DFT results

Al2STe2 (I41md) | DFT-r2SCAN | cell volume 689.4 Å³ | number of formula units Z 4 | volume per atom 34.47 Å³
SnAuNa4 (Fmmm, orthorhombic) | DFT-r2SCAN | unit cell volume 1218 Å³ | number of atoms in the cell 48 | volume per atom 25.38 Å³
BiLaO2I2 (P4mm, tetragonal) | PBEsol+D3(BJ) (remark: doubtful: it relaxed to a cell whose proportions differ from the given one's by over 8%) | unit cell volume (6 atoms) 139.4 Å³
Ti2PbSrO6 (P4/mmm, tetragonal) | vdW-DF-cx | cell volume 120.8 Å³ | number of formula units Z 1
Zn3BeS4 (I-42m, tetragonal) | DFT-r2SCAN | cell volume V (16 atoms) 290.3 Å³ | volume per atom 18.14 Å³
CaNH (calcium imide) (Pnma, orthorhombic) | DFT-PBE | unit cell volume (12 atoms) 144.4 Å³ | volume per atom 12.03 Å³
Cd2N2SeS5 (P1, triclinic) | r2SCAN+D3(BJ) | unit cell volume 186.9 Å³ | number of formula units Z 1
cubic potassium silicofluoride | SevenNet-0 (machine-learned potential) | conventional cell volume 565.3 Å³ | number of atoms in the cell 36